First-principles data

Task: estimate the PBEsol result for Br6KPbTl in P312 (remark: doubtful).
Answer: hole mass (harmonic mean over directions) 3.132 m_e